formula & space group & method & result \\
\hline
In₄As₃Te & I4̄2m, tetragonal & r²SCAN+rVV10 & cell volume V (Z = 2) 497.9 Å³ \\
Zr3NiN & Cmcm & r2SCAN meta-GGA & cell volume V (Z = 4) 323.0 Å³ \\
GaScN₂ & P3̄m1, trigonal & MACE-MPA-0+D3(BJ) (machine-learned potential) & cell volume V 96.00 Å³; number of formula units Z 2; volume per atom 12.00 Å³ \\
AgGaS₂ & R3m, rhombohedral & DFT-LDA & cell volume V (hexagonal axes) 216.2 Å³; number of atoms in the cell 12 \\
ordered Ta₀.₅Nb₀.₅P & Pc, monoclinic & PET-MAD-S 1.6 (machine-learned potential) & cell volume V (8 atoms) 126.9 Å³ \\
Bi2Se2Te & I4/mmm & DFT (PBEsol) & cell volume V 293.6 Å³; number of formula units Z 2 \\
Rb₂Bi(IO₃)₅ & Aem2, orthorhombic & r²SCANh & cell volume V (Z = 4) 1604 Å³; volume per atom 17.43 Å³ \\
CoO & R3m, rhombohedral & rigid-ion Morse (force field) & cell volume V (hexagonal axes) 72.07 Å³; number of atoms in the cell 6 \\